Task: estimate the r2SCAN+rVV10 with HSE06 band edges result for Mg on Al's site in Sr2AlGeP (P21/m) (in the growth that favours it most).
Answer: formation energy with the Fermi level at midgap 0.77 eV

Task: estimate the r2SCAN with HSE06 band edges result for a Ca_Dy center in dysprosia (P-3m1) (in the growth limit that most favours this defect).
Answer: formation energy with the Fermi level at midgap -0.58 eV

Task: estimate the r2SCAN with HSE06 band edges result for Sm on Lu's site in Lu3Ga5O12 (Ia-3d) (in the growth that favours it most).
Answer: formation energy with the Fermi level at midgap 0.11 eV

Q: What does r2SCAN with HSE06 band edges give for neodymium incorporated on the silver sublattice in orthorhombic AgCu2PS4 (Pmn2_1) (in the growth that favours it most) (remark: further charges may be stable)?
A: The formation energy with the Fermi level at midgap is 3.04 eV.